With DFT (PBEsol), we obtain for Na3CrF6 [P-31c] a unit cell volume of 272.3 Å³, a number of formula units Z of 2 and a volume per atom of 13.62 Å³.

Calculations on Bi₇PS₁₂ [Pm] with r2SCAN+D3(BJ) yield a unit cell volume of 492.8 Å³ and a number of formula units Z of 1.

Calculations on LiLa3MgO6 [R-3c] with r2SCAN meta-GGA yield a unit cell volume (hexagonal axes, 66 atoms) of 890.3 Å³.

Calculations on La₃AgO₅ [C2/m] with r2SCAN meta-GGA yield a unit cell volume of 658.8 Å³ and a number of atoms in the cell of 36.

Calculations on Hg₉Li [Pmmm] with HISS yield a unit cell volume (10 atoms) of 240.3 Å³.

Calculations on L12 trinickel silicide with PET-MAD-S 1.6 (machine-learned potential) yield a unit cell volume (Z = 1) of 41.62 Å³.

With r2SCAN+D3(BJ), we obtain for C₆H₄F₄I₂N₂ [P1̄] a unit cell volume of 261.3 Å³ and a number of formula units Z of 1.

Calculations on Ru2Ir3Ag [P4/mmm] with r2SCAN-L yield a unit cell volume of 88.77 Å³, a number of atoms in the cell of 6 and a volume per atom of 14.80 Å³.